When La₆Ru₃Bi (P2₁/m, No. 11) is calculated with r2SCAN meta-GGA, the conventional cell volume is 603.0 Å³, the number of formula units Z is 2 and the volume per atom is 30.15 Å³.
When cotunnite-type strontium hydride (Pnma, No. 62) is calculated with GGA-PBE, the volume of the unit cell is 179.4 Å³ and the number of formula units Z is 4.
We ran r2SCAN meta-GGA on CoCu₃Al₆ (P3m1, No. 156) and found that its unit-cell volume is 141.8 Å³ and its number of atoms in the cell is 10.
We ran GGA-PBE on TaMnRuAl (F4̄3m, No. 216) and found that its conventional cell volume (Z = 4) is 227.6 Å³.
When Sc₂YSe (R3m, No. 160) is calculated with PET-MAD-S 1.6 (machine-learned potential), the unit cell volume (hexagonal axes) is 305.4 Å³ and the number of atoms in the cell is 12.
We ran OFR2 on aluminum monoselenide (Fm3̄m, No. 225) and found that its volume of the unit cell is 158.2 Å³ and its number of atoms in the cell is 8.
We ran GGA-PBE on Ge₂STe (R3̄m, No. 166) and found that its conventional cell volume (hexagonal axes) is 282.0 Å³ and its number of formula units Z is 3.
When BaMgS₂ (Pnma, No. 62) is calculated with r2SCAN meta-GGA, the conventional cell volume is 422.5 Å³ and the number of formula units Z is 4.
When HfZrN₂ (I4₁/amd, No. 141) is calculated with GGA-PBE, the volume of the unit cell is 190.9 Å³ and the number of formula units Z is 4.
When Sr₂LaCu₆ (P6/mmm, No. 191) is calculated with r2SCAN meta-GGA, the unit cell volume (9 atoms) is 194.0 Å³ and the volume per atom is 21.56 Å³.
When alpha-CF4 (C2/c) is calculated with optB86b-vdW, the unit cell volume is 260.4 Å³ and the number of formula units Z is 4.
We ran GGA-PBE on barium stannate (I4/m, No. 87) and found that its cell volume (40 atoms) is 705.0 Å³ and its volume per atom is 17.63 Å³.